Simulation summary

trigonal Re2BC in No. 164
functional: DFT (r2SCAN)
magnetic moment per formula unit: 0.00 μB